Within vdW-DF2, MnFe3Al2 [Cmmm] is found to have a magnetic moment of 1.49 μB/formula unit.